First-principles data

| Compound | Symmetry | Method | Result |
|---|---|---|---|
| NiSb2(010) deposited on Nb2Se9(010) | - | r²SCAN+rVV10 | shortest distance across the interface 2.32 Å; interfacial dipole -0.422 eV |
| C15H13KN2OS2 | P-1 | r²SCAN+rVV10 | hull distance 190 meV/atom; E_coh 4.99 eV/atom; density 1.54 g/cm3 |
| ScAgGeS3 | Cmcm | r2SCAN | effective mass of electrons 0.51 m₀ |
| CsVO(PO4) | P212121 | r²SCAN+U | elastic constant C44 16.0 GPa; elastic constant C55 22.1 GPa; elastic constant C66 12.1 GPa |